Calculated properties

Q: What does HSE06+SOC give for Hg4TeS3 (Pmn21, orthorhombic)?
A: The electron effective mass along the lightest direction is 0.041 m_e, the me* (heaviest direction) is 0.044 m_e, the electron density-of-states effective mass is 0.035 m_e, the effective density of states for electrons at T = 300 K is 1.6e+17 cm^-3, the valence-band hole effective mass is 0.78 m_e and the mh* in the lightest direction is 0.45 m_e.

Task: estimate the DFT-HSE06 result for Al4Ag (R-3m, rhombohedral) (ε_[11-20] = -2%, uniaxial).
Answer: frequency of the lowest Γ-point optical mode (negative values denote imaginary frequencies) 70.17 1/cm

Q: What does r²SCAN+U give for FeMgP2O7 (P-1, triclinic)?
A: The electron density-of-states effective mass is 16 m_e, the effective density of states for electrons at T = 300 K is 1.5e+21 cm^-3, the energy offset of the next same-spin conduction band is 0.04 eV, the mh* (DOS) is 24 m_e, the effective density of states in the valence band at 300 K is 3e+21 cm^-3 and the energy offset ΔE to the next same-spin valence band is 0.00 eV.

Task: estimate the r²SCAN+rVV10 result for SnRbBrF2 (P21/m, monoclinic).
Answer: ΔE_hull 47 meV/atom, cohesive energy 3.74 eV per atom, calculated density 4.11 g/cc and ΔHf (incl. SOC) -2.228 eV per atom

Task: estimate the HSE06+SOC result for free holes in RbSb2Se4 (P-1, triclinic).
Answer: maximum power factor divided by relaxation time at 300 K 6.5 ×10¹⁰ W/(m K² s), maximum power factor divided by relaxation time at 600 K 15 ×10¹⁰ W/(m K² s) and maximum power factor divided by relaxation time at 900 K 22 ×10¹⁰ W/(m K² s)

Task: estimate the DFT-r2SCAN result for YSiO (R-3m, rhombohedral).
Answer: theoretical min. direct gap 1.191 eV

Task: estimate the DFT-r2SCAN result for K2SO3 (dipotassium sulfite) (P-3m1, trigonal).
Answer: theoretical VBM–CBM gap 5.36 eV

Task: estimate the r²SCAN+rVV10 shifted to the HSE06 gap result for Bi2Ca2Sr2S (I4/mmm, tetragonal).
Answer: index of refraction at 589 nm for light polarized perpendicular to the c-axis 3.76 and refractive index along the c axis at 589 nm 3.83

Q: What does BEEF-vdW give for Ge on the In site (site 1 of 2) in In3Pt12Ta (P4/mmm, tetragonal) (substituted fraction x = 1/6)?
A: The density of electronic states g(E) within roughly 0.4 eV on either side of the Fermi level is 0.457 states/eV per atom.

Q: What does r²SCAN+rVV10 give for BaAsN (P-6m2)?
A: The B/G is 2.64, the vl is 3.58 km/s, the shear wave velocity is 1.80 km/s, the average sound velocity is 2.01 km/s, the ΘD is 203 K and the glass limit of κ_lat is 0.46 W m⁻¹ K⁻¹.

Q: What does r²SCAN+rVV10 shifted to the HSE06 gap give for Mg2CdSeS2 (Cmc21)?
A: The long-wavelength index of refraction is 2.12, the clamped-ion dielectric permittivity ε(∞) is 4.51, the 589 nm refractive index is 2.21, the static electronic birefringence is 0.015, the Δn(589 nm) is 0.021 and the Abbe number is 17.

Task: estimate the DFT-r2SCAN result for Ga3Ni2Y (P6/mmm, hexagonal).
Answer: formation energy from the elements -0.60 eV per atom